TiCu2Au (space group Fm-3m) by DFT-r2SCAN → E_above_hull 48 meV/atom, cohesive energy per atom 4.17 eV per atom, D(EF) 0.51 per eV per atom, band-structure Sommerfeld coefficient γ_band 4.80 mJ/(mol K²), density 11.12 g cm⁻³, DFT+SOC formation energy -0.215 eV per atom
Cu4 Ge1 Si3 Sr2 (space group P-4m2) by DFT-r2SCAN → E_above_hull 82 meV/atom, cohesive energy per atom 4.03 eV per atom, D(EF) 0.37 per eV per atom, band-structure Sommerfeld coefficient γ_band 8.6 mJ/(mol K²), density 5.55 g cm⁻³